| Crystal | Symmetry | System | Functional | Remark | Result |
|---|---|---|---|---|---|
| tetragonal NiIr5Ga4 | P4/mmm, no. 123 | 193Ir Mössbauer parameters | DFT (r2SCAN) | - | average Mössbauer isomer shift (IS) referenced to iridium metal -1.06 mm/s |
| VIr4Co3 | I4/mmm | - | PBEsol+SOC | - | magnetic moment 0.36 Bohr magnetons per atom |
| ZnVSiO5 | P-1 | - | r2SCAN+U | - | C44 94.6 GPa; C55 81.5 GPa; C66 56.5 GPa; C14 23.4 GPa; C15 6.3 GPa; C16 -27.6 GPa |
| BaSrMgSi2O7 | P21 | - | DFT (r2SCAN) | signs depend on the cell's orientation | piezoelectric coefficient e34 -0.02 C/m²; piezoelectric coefficient e36 0.07 C/m² |
| rhombohedral Pb2CdSnS4 | R3m, no. 160 | - | PET-MAD-S 1.6 (machine-learned potential) | - | lowest optical phonon frequency at Γ (imaginary shown as negative) 33.52 cm⁻¹ |
| CaAuZnSi2 | I-4m2 | - | DFT (r2SCAN) | - | real part of the dielectric constant at a wavelength of 633 nm 3.7; ε2 at 633 nm 16 |
| trigonal RaAg2SiS4 | P3_121, no. 152 | - | hybrid DFT (HSE06) | - | magnetic moment 0.00 Bohr magnetons per atom |
| monoclinic Cs3Cu5O4 | C2/m, no. 12 | - | DFT (r2SCAN) | - | calculated band gap 1.05 eV |
| Ga8As7P | F-43m | - | DFT (r2SCAN) | signs depend on the cell's orientation | 41 component of the linear electro-optic tensor r 2.15 pm/V |
| hexagonal YNi2 | P6/mmm, no. 191 | - | DFT (r2SCAN) | - | density of states at the Fermi energy 0.35 per eV per atom |
| TiRhAl2 | P4/mmm | - | DFT-PBEsol | - | Debye temperature from elastic constants 506.6 K |
| tetragonal Ti2V2In | I4/mmm, no. 139 | - | DFT (r2SCAN) | - | D_calc 6.19 g/cm^3 |
| orthorhombic RuGa2 | Fddd, no. 70 | (001) face, terminated by RuGa2 over RuGa2, from the bulk band edges | hybrid DFT (HSE06) | - | surface electron affinity (EA) 3.43 eV |
| tetragonal LiIn3As2Te2 | P-4m2, no. 115 | (001) face, against: TiO2 | r2SCAN+rVV10 | - | surface ionisation potential from a semi-local functional 4.31 eV; surface χ (semilocal DFT) 3.52 eV |
| SrAl2Ge2 | P-3m1 | - | DFT (r2SCAN) | - | centroid of the phonon DOS 188 cm⁻¹; Debye temperature θD from the average phonon frequency 361 K; widest gap in the phonon density of states 44 cm⁻¹; zero-point energy 35.0 meV/atom; specific heat at constant volume at 298 K 0.402 J g⁻¹ K⁻¹ |
| Mn3Co3Pt2Ni2 | P4mm | - | DFT-PBEsol | - | formation energy 0.00 eV per atom |
| tetragonal ordered NiRhGe0.5Si0.5 | P4mm, no. 99 | - | DFT (r2SCAN) | - | resistivity–mean free path product along the worst axis 11.6 ×10⁻¹⁶ Ω m² |
| ZnSe | P63mc | - | DFT (r2SCAN) | - | max. thickness-shear k² 0.0 %; maximum e31,f 0.02 C/m²; maximum energy harvesting figure of merit 0.01 GPa |
| triclinic Bi3TaO7 | P-1, no. 2 | - | r2SCAN+rVV10 | - | K0 87 GPa |
| monoclinic CuAg2Zn8 | C2/m, no. 12 | - | DFT (r2SCAN) | - | optical reflectivity R at 450 nm 75 %; optical reflectivity R at 550 nm 77 %; optical reflectivity R at 633 nm 78 %; optical reflectivity R at 650 nm 79 % |
| Cu2Ga2Te3Se | C2 | (11-1) surface, ending in CuGaTeSe over CuTe, from the bulk band edges | r2SCAN+rVV10 | - | surface electron affinity (EA) 4.12 eV |
| stage-2 lithiated graphite (LiC12) | - | 2D slab, 2L | r2SCAN+D3(BJ) | - | cleavage energy Ecl 0.39 J/m2 |
| Li5SbO5 | C2/m | - | DFT (r2SCAN) | - | electron Fröhlich coupling constant 2.38; electron polaron binding energy 191 meV; electron-polaron mass m_pol 0.89 m0; αh 4.55; binding energy of the hole polaron 378 meV; effective LO phonon energy ħω_LO 77 meV |
| monoclinic Ca6P2NCl3 | C2/m, no. 12 | - | r2SCAN shifted to the HSE06 gap | - | refractive index n for 589 nm light polarised normal to (001) 2.28; n (E ∥ b, λ = 589 nm) 2.39; real part of the refractive index for E ∥ a at 589 nm 2.39 |
| amorphous Ge37Ga14Te49 | - | - | r2SCAN+rVV10 | a learned potential made the glass | material density 5.404 g/cm^3; Young's modulus E 32.051 GPa; mean coordination number 3.167; average bond distance 2.662 Å; formation energy per atom -0.040 eV per atom |
| tetragonal Ti2Fe | I4/mmm, no. 139 | (110) biaxial strain, ε∥ = +1.5%, ε⊥ = 0 | WC | - | calculated band gap 0.00 eV |
| trigonal Mg2Ni2Ta2O9 | P-3c1, no. 165 | - | r2SCAN+U | - | average Mg vibrational frequency ωav 331 cm⁻¹; average Ni vibrational frequency ωav 215 cm⁻¹; average Ta vibrational frequency ωav 181 cm⁻¹; average O vibrational frequency ωav 463 cm⁻¹ |
| monoclinic Na3Mg2FeO6 | C2/m, no. 12 | - | r2SCAN+U | - | E_above_hull 0.0 meV/atom; D_calc 3.63 g/cm^3 |
| monoclinic Nb3Co2Au3 | P2/m, no. 10 | (001) face | DFT (r2SCAN) | - | r²SCAN adsorption energy E_ads of molecularly adsorbed H2O -0.23 eV |
| tetragonal ordered TiPtGe0.5Si0.5 | P-4m2, no. 115 | - | DFT (r2SCAN) | doubtful | me* 0.58 m0 |
| monoclinic SrFe2(PO4)2 | P2_1/c, no. 14 | - | r2SCAN+U | - | C44 37.7 GPa; C55 46.3 GPa; C66 47.0 GPa; C15 -9.2 GPa; C25 6.9 GPa; C35 10.2 GPa |
| amorphous Fe70Co17B8Hf5 | - | - | DFT (r2SCAN) | a learned potential made the glass | isochoric specific heat capacity from harmonic phonons at 100 K 0.217 J g⁻¹ K⁻¹; isochoric specific heat capacity from harmonic phonons at 150 K 0.296 J g⁻¹ K⁻¹; isochoric specific heat capacity from harmonic phonons at 200 K 0.339 J g⁻¹ K⁻¹; isochoric specific heat capacity from harmonic phonons at 250 K 0.364 J g⁻¹ K⁻¹; isochoric specific heat capacity from harmonic phonons at 300 K 0.380 J g⁻¹ K⁻¹; isochoric specific heat capacity from harmonic phonons at 400 K 0.397 J g⁻¹ K⁻¹ |